Computed values

Formula & Space group & Theory & Result \\
\hline
Sc3Au4Ga4 & Immm & r²SCAN & mean Bader charge (Sc) 1.61 e; mean Bader charge (Au) -1.11 e; mean Bader charge (Ga) -0.09 e \\
La3Au2O & C2/c & r²SCAN & mean Bader charge (La) 1.55 e; mean Bader charge (Au) -1.63 e; mean Bader charge (O) -1.39 e \\
monoclinic CrSnS$_{3}$ & P2$_{1}$/m, #11 & r²SCAN+rVV10 & mean Bader charge (Cr) 1.37 e; mean Bader charge (Sn) 1.36 e; mean Bader charge (S) -0.91 e \\
tetragonal Y$_{2}$Ti$_{2}$Si$_{2}$C & I4/mmm, #139 & r²SCAN & mean Bader charge (Y) 1.61 e; mean Bader charge (Ti) 1.43 e; mean Bader charge (Si) -2.04 e; mean Bader charge (C) -2.02 e \\
RbNaWSe4 & P21/m & r²SCAN+rVV10 & mean Bader charge (Rb) 0.83 e; mean Bader charge (Na) 0.88 e; mean Bader charge (W) 1.46 e; mean Bader charge (Se) -0.79 e \\
orthorhombic Y$_{5}$In$_{2}$Ge$_{2}$ & Cmce, #64 & r²SCAN & mean Bader charge (Y) 1.54 e; mean Bader charge (In) -1.75 e; mean Bader charge (Ge) -2.10 e \\
Ba2AgO & P21/c & r²SCAN+rVV10 & mean Bader charge (Ba) 1.29 e; mean Bader charge (Ag) -1.10 e; mean Bader charge (O) -1.47 e \\
Fr2DyAgCl6 & Fm-3m & r²SCAN+rVV10 & mean Bader charge (Fr) 0.89 e; mean Bader charge (Ag) 0.65 e; mean Bader charge (Dy) 2.10 e; mean Bader charge (Cl) -0.76 e \\